## rhombohedral ordered ScAl0.5Ga1.5 [#166]
DFT-r2SCAN results
volume of the unit cell (hexagonal axes): 311.6 Å³
number of atoms in the cell: 18
volume per atom: 17.31 Å³

## trigonal Ta4W2Mo3 [#164]
EAM (force field) results
unit cell volume: 149.9 Å³
number of atoms in the cell: 9
volume per atom: 16.65 Å³

## VMn2Ge [P4/mmm]
DFT-PBEsol results
unit cell volume (4 atoms): 46.31 Å³
volume per atom: 11.58 Å³

## monoclinic SnHgSeTe [#6]
DFT-PBEsol results
cell volume V (Z = 1): 107.8 Å³

## orthorhombic BiPtO4 [#60]
r2SCAN+rVV10 results
conventional cell volume (24 atoms): 316.3 Å³
volume per atom: 13.18 Å³

## TiRhAs [F-43m]
DFT-r2SCAN results
cell volume V: 200.8 Å³
number of formula units Z: 4

## tetragonal LaAuAgGe2 [#119]
DFT-r2SCAN results
volume of the unit cell (10 atoms): 208.6 Å³

## orthorhombic CaC [#71]
DFT-r2SCAN results
unit cell volume: 139.4 Å³
number of formula units Z: 4
volume per atom: 17.43 Å³

## orthorhombic Cu2CdSiS4 [#31]
DFT-HSE06 results
conventional cell volume (16 atoms): 311.8 Å³

## rhombohedral Ga2SeTe2 [#166]
rev-vdW-DF2 results
unit cell volume (hexagonal axes): 375.6 Å³
number of atoms in the cell: 15
volume per atom: 25.04 Å³

## orthorhombic ordered Sn1.5Si0.5GeC [#35]
optB88-vdW results
unit-cell volume: 335.7 Å³
number of atoms in the cell: 16

## cubic Hf3SiO8 [#215]
DFT-r2SCAN results
unit-cell volume (Z = 1): 124.9 Å³